formula & symmetry & functional & remark & result \\
\hline
CsO(010) [Immm]/CsAgO(110) [I4/m] & - & r2SCAN+rVV10 with HSE06 band edges & - & valence offset (film less substrate) 1.20 eV; conduction offset (film less substrate) 1.69 eV \\
NaVOF$_4$·H$_2$O & Pna2$_1$ & r²SCAN & - & mean Bader basin volume (Na) 8.1 Å³; mean Bader basin volume (V) 6.3 Å³; mean Bader basin volume (O) 17.0 Å³; mean Bader basin volume (H) 2.3 Å³; mean Bader basin volume (F) 15.4 Å³ \\
melt-quenched amorphous Ga$_{10}$Ge$_{18}$Te$_{57}$S$_{15}$ & - & r2SCAN+rVV10 & a learned potential made the glass & density 4.988 g/cm³; Young's modulus 22.5 GPa; mean coordination 2.66; mean bond length 2.578 Å; formation energy -0.107 eV/atom \\
Na$_4$P$_2$Se$_6$ & Cmce & r2SCAN+rVV10 & - & energy above hull 0.0 meV/atom; cohesive energy 3.16 eV/atom; density 3.40 g/cm³ \\